Q: What does RPBE give for TiW3(001) in Immm, #71 (slab: large)?
A: The RPBE ΔE_ads(*H) is -0.95 eV, the RPBE ΔE_ads(*S) is -3.08 eV and the ΔE_H* − ΔE_S* (RPBE) is 2.13 eV.